alpha-B, V_B, Wyckoff site 18h, x = 0.14, y = 0.86, z = 0.14; r2SCAN with HSE06 band edges; unpaired electrons (charge 0): 1; unpaired electrons (charge -1): 0.00; unpaired electrons (charge -2): 1